Calculated properties

At the r2SCAN level, WRhZn in P4/nmm shows a volume per atom of 14.3 Å³ per atom.

At the r²SCAN+rVV10 level, the (110) surface of chalcopyrite BeSnAs2 in I-42d shows a surface IP of 5.15 eV.

According to r2SCAN, Y₃Cu₄Sn₂Si₂ in Immm has a per-atom electron population of the occupied Y(4d) states of 2.2, an occupied Y 4d band center relative to the Fermi level of -2.57 eV, a per-atom electron population of the occupied Cu(3d) states of 9.7, an occupied Cu 3d band center relative to the Fermi level of -3.39 eV, a per-atom electron population of the occupied Sn(5s) states of 1.4 and an occupied Sn 5s band center relative to the Fermi level of -7.91 eV.

At the DD-RSH-CAM level, an In antisite on the Y site (InY) in YMgInS₄ in Imma shows a transition level ε(3+/0) measured from the VBM of 0.39 eV and a transition level ε(3+/0) measured down from the CBM of 1.83 eV.

At the r2SCAN level, EuPtSn in Pnma shows a N(EF) of 0.69 per eV per atom.

According to r2SCAN, Sr4Al6MoO16 in I-4m2 (remark: has imaginary modes) has a largest imaginary phonon frequency of -43 cm-1, an upper limit of the phonon spectrum of 997 cm-1 and a maximum longitudinal phonon frequency at the Gamma point of 986 cm-1.

At the HSE06 level, Sr₂ScHO₃ in P4/nmm shows a theoretical Eg^dir of 5.16 eV and a theoretical E_gap with SO coupling of 4.84 eV.

At the r2SCAN level, the 99Ru Mössbauer spectrum of Co₂RuInN in P4/mmm shows a (Vxx − Vyy)/Vzz at the Ru site of 0.00.